Computed values

When Zr6AgZn5 [Immm, No. 71] is calculated with DFT (r2SCAN), the absorption cross section per particle volume (C_abs/V) for a small sphere immersed in water, 400 to 700 nm is 14 μm²/μm³ and the absorption cross section per particle volume (C_abs/V) for a small sphere immersed in water, 700 to 1350 nm is 5.0 μm²/μm³.
When Ba3Pd4P4 [C2/m, No. 12] is calculated with DFT (r2SCAN), the absorption cross section per particle volume (C_abs/V) for a small sphere immersed in water, 400 to 700 nm is 20 μm²/μm³ and the absorption cross section per particle volume (C_abs/V) for a small sphere immersed in water, 700 to 1350 nm is 10 μm²/μm³.